compound; space group; method; result
monoclinic ordered PdGe₀.₅Si₀.₅; #8; LDA; "cell volume 475.2 Å³; number of atoms in the cell 32; volume per atom 14.85 Å³"
B19′ NiTi; -; PET-OMat-S (machine-learned potential); "cell volume V (4 atoms) 54.91 Å³; volume per atom 13.73 Å³"
monoclinic Ag₂HgSnS₃Te; #8; PET-MAD-S 1.6 (machine-learned potential); unit cell volume (16 atoms) 424.0 Å³
Pb2Sb2O4IBr; Pm; r²SCAN; conventional cell volume (10 atoms) 240.1 Å³
monoclinic InBiS₂; #13; PET-OMat-S (machine-learned potential); "unit cell volume 211.6 Å³; number of formula units Z 2"
monoclinic KNb₃O₈ (potassium triniobate); #14; HSE; cell volume (48 atoms) 643.2 Å³
orthorhombic Sc₃Ta₂Pb₂B₈; #71; r²SCAN; "conventional cell volume (30 atoms) 390.0 Å³; volume per atom 13.00 Å³"
monoclinic Nb₂Ti₃Si₄; #14; r²SCAN; "unit cell volume (Z = 2) 271.9 Å³; volume per atom 15.11 Å³"
triclinic (PH₂Cl)(PCl₃)(POCl₃)·H₂O; #1; r²SCAN+rVV10; "cell volume V 351.4 Å³; number of atoms in the cell 16; volume per atom 21.96 Å³"
Na2ClF; P4/mmm; GGA-PBEsol; "cell volume 72.20 Å³; number of formula units Z 1"
hexagonal MoPo₂; #194; r²SCAN+rVV10; "cell volume V 167.3 Å³; number of atoms in the cell 6"
Ba4Cu7Si3P13; R3c; r²SCAN; "unit cell volume (hexagonal axes) 3049 Å³; number of formula units Z 6; volume per atom 18.82 Å³"